DFT results

With Meep, on r2SCAN+rVV10, we obtain for Te3Se (C2/m, No. 12) an ER of the wire-grid polarizer (WGP) at 365 nm of 19.6 dB and a WGP transmittance at 365 nm of 81 %. Calculations on Pd3Ag2O9 (Cmmm, No. 65) (gap: HSE06, wavelength: 365, period: 100, width: 30, height: 150) with Meep, on r2SCAN yield an ER of the wire-grid polarizer (WGP) at 365 nm of 25.4 dB and a WGP transmittance at 365 nm of 65 %. With Meep, on r2SCAN, we obtain for Co3NiO7 (P-1, No. 2) (gap: HSE06, wavelength: 365, period: 100, width: 30, height: 150) an ER of the wire-grid polarizer (WGP) at 365 nm of 23.8 dB and a WGP transmittance at 365 nm of 66 %.